Calculated properties

## PdRuY<sub>2</sub>C (P4/mmm, tetragonal)
r²SCAN results
reflectance (450 nm): 39 %
reflectance (550 nm): 42 %
reflectance (633 nm): 49 %
reflectance (650 nm): 50 %

## Ba<sub>2</sub>H<sub>3</sub>Br (P-3m1, trigonal), hole carriers
HSE06 with spin–orbit coupling results
Seebeck coefficient at 900 K (doping 1e+18 per cm³): 589 μV/K
Seebeck coefficient at 900 K (doping 1e+19 per cm³): 391 μV/K
Seebeck coefficient at 900 K (doping 1e+20 per cm³): 194 μV/K
Seebeck coefficient at 900 K (doping 1e+21 per cm³): 37 μV/K

## In<sub>2</sub>Ni<sub>3</sub>Ge (P6/mmm, hexagonal), -1.6% isotropic strain within the (11-20) plane
GGA-PBEsol results
lowest optical phonon at the zone centre (negative if imaginary): -37.31 cm⁻¹

## Mg8SeTe7 (Pmm2), +4.5% uniaxial strain along [010]
HSE06 results
electron effective mass: 0.20 m_e

## ZrMo2O8 (Pmn21), electrons
HSE06 with spin–orbit coupling results
highest power factor over relaxation time (300 K): 3.9 ×10¹⁰ W/(m K² s)
highest power factor over relaxation time (600 K): 9.1 ×10¹⁰ W/(m K² s)
highest power factor over relaxation time (900 K): 14 ×10¹⁰ W/(m K² s)

## ordered Hg<sub>0.25</sub>Cd<sub>0.75</sub>Cl<sub>2</sub> (R-3m, rhombohedral), Cl<sub>i</sub> defect, chemical potential limit: equilibrium with host decomposition phases
r²SCAN+rVV10 with HSE06 band edges results
formation energy with Fermi level in mid gap: 2.58 eV

## ZnCaOSe (P6<sub>3</sub>mc, hexagonal)
r²SCAN results
refractive indices for light polarised (across c): 2.276
refractive indices for light polarised (along c): 2.078

## HfK<sub>2</sub>H<sub>6</sub> (P-62m, hexagonal)
BLYP results
hole mass (harmonic mean over directions): 2.584 m_e
shear modulus (Hill average): 21.97 GPa
Young's modulus (Hill average): 54.51 GPa
elastic constant C11: 63.63 GPa
elastic constant C12: 20.95 GPa

## Pt<sub>2</sub>RuNbTa<sub>2</sub> (Pmma, orthorhombic)
r²SCAN results
field gradient Vzz (Ta): 8.11 ×10²¹ V/m²
quadrupole coupling size (Ta): 621 MHz
highest NQR line (Ta): 132 MHz
field gradient Vzz (Nb): 3.80 ×10²¹ V/m²
field gradient's asymmetry (Nb): 0.05

## Bi<sub>5</sub>AgSe<sub>8</sub> (F-43m, cubic), for T = 300 K
r²SCAN+rVV10 results
median free path (heat carriers): 8.4 nm
median speed (heat carriers): 0.99 km/s
median lifetime (heat carriers): 8.4 ps

## B1 CaPo
HSE06 results
lattice thermal conductivity in its best direction at 300 K by the Boltzmann equation in HSE06: 7.53 W/(m K)

## Zn<sub>3</sub>Ca<sub>3</sub>Si (C2/m, monoclinic)
r²SCAN results
absorption of a small sphere in water (400 to 700 nm): 21 μm²/μm³
absorption of a small sphere in water (700 to 1350 nm): 7.3 μm²/μm³